KNbO3 (potassium niobium oxide) (#99) | r2SCAN meta-GGA | volume of the unit cell (5 atoms): 64.90 Å³